Simulation summary

r²SCAN with HSE06 band edges predicts that a lithium substitutional on strontium (Li_Sr) in Ba5SrO6 (space group C2/m) (in the growth that favours it most) has a charge-state +1 formation energy (EF at the VB maximum) of 1.71 eV and a charge-state -1 formation energy (EF at the VB maximum) of 2.38 eV.
r²SCAN+rVV10 predicts that Rb4ScPu3Se8 (space group R-3m) has an absolute difference between majority- and minority-spin VBM energies of 1.25 eV and a conduction band edge splitting ΔEc between spin channels of 0.57 eV.